AgGaS2 in R-3m by DFT (PBEsol) → cell volume (hexagonal axes, Z = 3) 239.5 Å³, volume per atom 19.96 Å³
Sc₃Ni₈Ir in R3m, rhombohedral by r2SCAN meta-GGA → unit cell volume (hexagonal axes, Z = 3) 466.6 Å³